Calculated properties

CsCoNpSe3 (space group Cmcm, No. 63)
functional: r2SCAN+rVV10
cell volume per atom: 29.1 Å^3/atom

SrMgIrGe2 (space group I-4m2, No. 119)
functional: r2SCAN
cell volume per atom: 20.2 Å^3/atom